* trigonal KBa2Nb2MoO9 [No. 164]: r²SCAN, by a search for non-collinear orders net magnetisation with non-collinear spins allowed 0.00 μB per formula unit